First-principles data

Q: What does r2SCAN meta-GGA give for monoclinic samarium phosphate (remark: 4f levels left out)?
A: The energy above the hull (EAH) is 0.0 meV/atom and the D_calc is 5.72 g/cm³.

Q: What does r2SCAN meta-GGA give for Sc3PdCu2Al3 [P-62m]?
A: The distance between the nearest palladium and aluminum atoms is 2.55 Å, the distance between the nearest copper and aluminum atoms is 2.63 Å and the distance between the nearest scandium and copper atoms is 2.77 Å.

Task: estimate the r2SCAN meta-GGA result for tetragonal Sc3 Y4 [I4/mmm] (remark: metallic, and in good metals electrons carry most of the heat).
Answer: ratio of bulk modulus to shear modulus 1.72, longitudinal elastic wave velocity (v_l) 4.48 km/s, S-wave velocity V_S 2.56 km/s, mean sound velocity v_m 2.85 km/s, Debye temperature (Θ_D) 273 K and glass limit of κ_lat 0.56 W m-1 K-1

Task: estimate the HSE06 hybrid DFT result for triclinic C15H14CoN2O4 [P-1].
Answer: theoretical monolayer energy gap 2.83 eV

Q: What does r2SCAN+rVV10 give for triclinic C32H28F6N8O4Zn [P-1]?
A: The energy above the hull (EAH) is 280 meV/atom, the atomisation energy per atom is 4.99 eV atom⁻¹ and the D_calc is 1.67 g/cm³.

Q: What does r2SCAN with HSE06 band edges give for an aluminum atom occupying a silicon lattice site in trigonal ordered Ge0.75Si0.25O2 [P3_221] (under the most favorable growth conditions for the defect) (remark: further charges may be stable)?
A: The charge-state 0 formation energy (E_F at the VB maximum) is 1.95 eV and the charge-state -1 formation energy (E_F at the VB maximum) is 4.19 eV.

Q: What does r2SCAN shifted to the HSE06 gap give for alpha-aluminum phosphate?
A: The direct absorption edge (α = 1 μm⁻¹) is 9.05 eV, the theoretical absorption onset relative to the band gap is 1.34 eV, the direct absorption edge (α = 10 μm⁻¹) is 9.58 eV, the direct optical absorption coefficient α at λ = 589 nm is 0.00 per μm and the limiting efficiency of a 0.5-micrometre-thick solar cell based on the direct absorption spectrum is 0.0 %.

Q: What does TM give for the (11-20) surface of K2Na2HgAs2 [R-3m] (10.6 Å film)?
A: The surface electron affinity is 2.58 eV.

Q: What does HSE06 hybrid DFT give for monoclinic Ag1 Al1 Cs1 F6 [C2]?
A: The lowest zone-centre optic mode frequency (negative when imaginary) is -42.01 1/cm.

Task: estimate the r2SCAN+rVV10 result for C12H10Mn2N4O10 [P21/c].
Answer: electric field gradient (EFG) V_zz at manganese nuclei -1.99 ×10²¹ V/m², (V_xx − V_yy)/V_zz at the Mn site 0.88, modulus of the manganese nuclear quadrupole coupling e²Qq/h 15.9 MHz and highest Mn NQR frequency 4.28 MHz

Task: estimate the r2SCAN+rVV10 result for cubic BaZrO3(100) covered by tetragonal Ba2ZrO4(001).
Answer: separation work 2.78 J/m^2, shortest distance across the interface 2.09 Å and interface dipole -1.58 eV

Q: What does DFT (PBEsol) give for cubic Au3 Cr1 [Pm-3m]?
A: The formation energy per atom is 0.10 eV atom⁻¹.